Simulation summary

manganese nickel silicide Mn₂Ni₃Si₃ (Pbam) by r²SCAN → unit cell volume (16 atoms) 182.1 Å³
WS2 (Fd-3m) by r²SCAN → unit cell volume 845.0 Å³, number of formula units Z 16